First-principles data

crystal & space group & theory & remark & result \\
\hline
Sc₂Pd₉Ga & P4/mmm, #123 & MACE-MPA-0 (machine-learned potential) & - & unit cell volume 192.4 Å³; number of formula units Z 1 \\
K₂MgAuAs & P6₃/mmc, #194 & DFT (r2SCAN) & - & unit cell volume (Z = 2) 318.5 Å³ \\
Cr6AlGe & Pm-3 & DFT-PBEsol & - & unit cell volume (8 atoms) 93.25 Å³ \\
Sc₄As₂S₃ & P1̄, #2 & r2SCAN+rVV10 & - & unit cell volume (Z = 2) 376.6 Å³ \\
NbW₃S₇Se & Pm, #6 & DFT (LDA) & - & unit cell volume (Z = 1) 209.2 Å³ \\
Na₅Zr₂F₁₃ & C2/m, #12 & r2SCAN+rVV10 & - & unit cell volume (Z = 2) 519.2 Å³ \\
pyrochroite MnH₂O₂ & P3̄m1, #164 & r2SCAN+rVV10 & not the ground state & unit cell volume (Z = 1) 43.17 Å³ \\
Sn₂PbCdSe₄ & Cmmm, #65 & DFT-PBEsol & - & unit cell volume 410.6 Å³; number of formula units Z 2 \\
TaWC & P3m1, #156 & LAK & - & unit cell volume 40.05 Å³; number of atoms in the cell 3; volume per atom 13.35 Å³ \\
PbBi₂HfO₆ & Pmm2, #25 & DFT-PBEsol & - & unit cell volume (10 atoms) 170.2 Å³; volume per atom 17.02 Å³ \\
ZrSi₃O₈ & C2, #5 & DFT-PBEsol & - & unit cell volume (Z = 2) 431.8 Å³ \\
Re₃ON & P3̄m1, #164 & DFT (r2SCAN) & - & unit cell volume 118.4 Å³; number of formula units Z 2; volume per atom 11.84 Å³ \\